[HSE06+SOC] monoclinic HfO6PtSr2 [C2/m, no. 12], holes: Seebeck coefficient at 900 K (doping 1e+18 per cm³) = 828 μV/K, Seebeck coefficient at 900 K (doping 1e+19 per cm³) = 630 μV/K, Seebeck coefficient at 900 K (doping 1e+20 per cm³) = 431 μV/K, Seebeck coefficient at 900 K (doping 1e+21 per cm³) = 232 μV/K
[r²SCAN+SOC] cubic AgBa2Bi [Fm-3m, no. 225], holes (remark: The undoped crystal's own electrons and holes change the coefficient by 10 μV/K or more up to 10¹⁸ per cm³ at 300 K, up to 10¹⁹ at 600 K and up to 10²⁰ at 900 K, and the second set's often at heavier doping and lower temperature too. Those values, of which some even have their sign reversed, hang on the gap, and on giving electrons and holes the same relaxation time. r2SCAN usually makes a gap too narrow. HSE06 gives these bands a gap of 0.23 eV): Seebeck coefficient at 900 K (doping 1e+18 per cm³) = -9 μV/K, Seebeck coefficient at 900 K (doping 1e+19 per cm³) = 26 μV/K, Seebeck coefficient at 900 K (doping 1e+20 per cm³) = 196 μV/K, Seebeck coefficient at 900 K (doping 1e+21 per cm³) = 110 μV/K
[r²SCAN+SOC] hexagonal GST-147, holes (remark: The undoped crystal's own electrons and holes change the coefficient by 10 μV/K or more up to 10¹⁸ per cm³ at 300 K, up to 10¹⁹ at 600 K and up to 10²⁰ at 900 K, and the second set's often at heavier doping and lower temperature too. Those values hang on the gap, and on giving electrons and holes the same relaxation time. r2SCAN usually makes a gap too narrow. HSE06 gives these bands a gap of 0.10 eV): Seebeck coefficient at 900 K (doping 1e+20 per cm³) = 185 μV/K, Seebeck coefficient at 900 K (doping 1e+21 per cm³) = 64 μV/K
[r²SCAN+SOC] tetragonal CaCr2O8Sr [I-4m2, no. 119], holes (remark: The holes are so heavy that they may hop rather than move in bands, which the calculation assumes): Seebeck coefficient at 900 K (doping 1e+18 per cm³) = 892 μV/K, Seebeck coefficient at 900 K (doping 1e+19 per cm³) = 694 μV/K, Seebeck coefficient at 900 K (doping 1e+20 per cm³) = 496 μV/K, Seebeck coefficient at 900 K (doping 1e+21 per cm³) = 298 μV/K
[HSE06+SOC] rhombohedral barium cyanamide, holes: Seebeck coefficient at 900 K (doping 1e+18 per cm³) = 806 μV/K, Seebeck coefficient at 900 K (doping 1e+19 per cm³) = 608 μV/K, Seebeck coefficient at 900 K (doping 1e+20 per cm³) = 409 μV/K, Seebeck coefficient at 900 K (doping 1e+21 per cm³) = 211 μV/K
[HSE06+SOC] monoclinic Y(NO3)3 (yttrium nitrate) [P2_1/c, no. 14], n-type carriers: Seebeck coefficient at 900 K (doping 1e+18 per cm³) = -735 μV/K, Seebeck coefficient at 900 K (doping 1e+19 per cm³) = -537 μV/K, Seebeck coefficient at 900 K (doping 1e+20 per cm³) = -339 μV/K, Seebeck coefficient at 900 K (doping 1e+21 per cm³) = -145 μV/K
[r²SCAN+SOC] BaGa2Sb2O7 [R32], holes: Seebeck coefficient at 900 K (doping 1e+18 per cm³) = 813 μV/K, Seebeck coefficient at 900 K (doping 1e+19 per cm³) = 615 μV/K, Seebeck coefficient at 900 K (doping 1e+20 per cm³) = 417 μV/K, Seebeck coefficient at 900 K (doping 1e+21 per cm³) = 224 μV/K
[HSE06+SOC] LiSrAl3N4 [P-1], holes: Seebeck coefficient at 900 K (doping 1e+18 per cm³) = 706 μV/K, Seebeck coefficient at 900 K (doping 1e+19 per cm³) = 508 μV/K, Seebeck coefficient at 900 K (doping 1e+20 per cm³) = 311 μV/K, Seebeck coefficient at 900 K (doping 1e+21 per cm³) = 130 μV/K
[r²SCAN+SOC] 3R beta-CuSCN [R3m], electrons: Seebeck coefficient at 900 K (doping 1e+18 per cm³) = -831 μV/K, Seebeck coefficient at 900 K (doping 1e+19 per cm³) = -633 μV/K, Seebeck coefficient at 900 K (doping 1e+20 per cm³) = -434 μV/K, Seebeck coefficient at 900 K (doping 1e+21 per cm³) = -237 μV/K
[r²SCAN+SOC] monoclinic S2SeZn3 [Cc, no. 9], n-type carriers: Seebeck coefficient at 900 K (doping 1e+18 per cm³) = -415 μV/K, Seebeck coefficient at 900 K (doping 1e+19 per cm³) = -225 μV/K, Seebeck coefficient at 900 K (doping 1e+20 per cm³) = -80 μV/K
[HSE06+SOC] CuCo4GaS8 [F-43m], holes: Seebeck coefficient at 900 K (doping 1e+18 per cm³) = 768 μV/K, Seebeck coefficient at 900 K (doping 1e+19 per cm³) = 572 μV/K, Seebeck coefficient at 900 K (doping 1e+20 per cm³) = 375 μV/K, Seebeck coefficient at 900 K (doping 1e+21 per cm³) = 184 μV/K
[HSE06+SOC] orthorhombic CdGeSr [Pnma, no. 62], n-type carriers: Seebeck coefficient at 900 K (doping 1e+18 per cm³) = -42 μV/K, Seebeck coefficient at 900 K (doping 1e+19 per cm³) = -45 μV/K, Seebeck coefficient at 900 K (doping 1e+20 per cm³) = -67 μV/K, Seebeck coefficient at 900 K (doping 1e+21 per cm³) = -91 μV/K
[HSE06+SOC] monoclinic C10H10LiNO3 [C2, no. 5], holes (remark: The holes are so heavy that they may hop rather than move in bands, which the calculation assumes): Seebeck coefficient at 900 K (doping 1e+18 per cm³) = 748 μV/K, Seebeck coefficient at 900 K (doping 1e+19 per cm³) = 549 μV/K, Seebeck coefficient at 900 K (doping 1e+20 per cm³) = 350 μV/K, Seebeck coefficient at 900 K (doping 1e+21 per cm³) = 148 μV/K
[r²SCAN+SOC] tetragonal BeCN2 [I-42d, no. 122], holes: Seebeck coefficient at 900 K (doping 1e+18 per cm³) = 818 μV/K, Seebeck coefficient at 900 K (doping 1e+19 per cm³) = 620 μV/K, Seebeck coefficient at 900 K (doping 1e+20 per cm³) = 422 μV/K, Seebeck coefficient at 900 K (doping 1e+21 per cm³) = 227 μV/K
[HSE06+SOC] orthorhombic H3KMgN2 [Pnma, no. 62], n-type carriers: Seebeck coefficient at 900 K (doping 1e+18 per cm³) = -527 μV/K, Seebeck coefficient at 900 K (doping 1e+19 per cm³) = -331 μV/K, Seebeck coefficient at 900 K (doping 1e+20 per cm³) = -150 μV/K
[r²SCAN+SOC] calcium ferrite-type strontium indate, n-type carriers: Seebeck coefficient at 900 K (doping 1e+18 per cm³) = -471 μV/K, Seebeck coefficient at 900 K (doping 1e+19 per cm³) = -276 μV/K, Seebeck coefficient at 900 K (doping 1e+20 per cm³) = -111 μV/K